Simulation summary

## Zr₃Zn₃C [Fd3̄m], zinc–zirconium anti-site defect pair, charge: 0
r²SCAN results
energy to exchange two nearby atoms: 3.50 eV

## Zn3As2O6 [Pbam], As and Zn on each other's sites, charge: 0
r²SCAN results
energy to exchange two nearby atoms: 2.62 eV

## Zr₅Ga₃ [P6₃/mcm], gallium–zirconium anti-site defect pair, charge: 0
r²SCAN results
energy to exchange two nearby atoms: 2.43 eV

## BiCuF₆ [R3̄], bismuth–copper anti-site defect pair, charge: 0
r²SCAN results
energy to exchange two nearby atoms: 0.40 eV

## Ta₅VC₆ [C2/m], tantalum–vanadium anti-site defect pair, charge: 0
r²SCAN results
energy to exchange two nearby atoms: -0.02 eV

## CaRhSn₂ [Cmcm], calcium–tin anti-site defect pair, charge: 0
r²SCAN results
energy to exchange two nearby atoms: 2.12 eV

## CrVMoO₇ [P1̄], molybdenum–vanadium anti-site defect pair, charge: 0
r2SCAN+U results
energy to exchange two nearby atoms: 0.60 eV

## tetragonal FeSi₂, iron–silicon anti-site defect pair, charge: 0
r²SCAN results
energy to exchange two nearby atoms: 3.69 eV

## LuHCl [R-3m], Cl and H on each other's sites, charge: 0
r2SCAN+rVV10 results
energy to exchange two nearby atoms: 4.06 eV

## Cu₄TiS₄ [I4̄2m], copper–titanium anti-site defect pair, charge: 0
r²SCAN results
energy to exchange two nearby atoms: 2.06 eV

## CrCoSi [Pnma], cobalt–chromium anti-site defect pair, charge: 0
r²SCAN results
energy to exchange two nearby atoms: 2.14 eV

## SrYBS4 [P21/m], Sr and Y on each other's sites, charge: 0
r²SCAN results
remark: Another defect let the crystal relax to a form that is 3 meV per atom lower, so the crystal is unstable at 0 K, and these numbers are for the undistorted form
energy to exchange two nearby atoms: 1.17 eV

## C15 NbCr₂ [Fd3̄m], chromium–niobium anti-site defect pair, charge: 0
r²SCAN results
energy to exchange two nearby atoms: 1.34 eV

## LaYO₃ [Ibca], lanthanum–yttrium anti-site defect pair, charge: 0
r²SCAN results
energy to exchange two nearby atoms: -0.12 eV

## Ca₂PO₃N [Pnma], nitrogen–oxygen anti-site defect pair, charge: 0
r²SCAN results
energy to exchange two nearby atoms: 0.20 eV

## CsRb₂SiF₇ [P4/mbm], cesium–rubidium anti-site defect pair, charge: 0
r²SCAN results
energy to exchange two nearby atoms: 0.14 eV

## 19H-SiC, carbon–silicon anti-site defect pair, charge: 0
r²SCAN results
energy to exchange two nearby atoms: 6.02 eV

## Zr3Cu4Ge2 [P-62m], Cu and Ge on each other's sites, charge: 0
r²SCAN results
energy to exchange two nearby atoms: 1.12 eV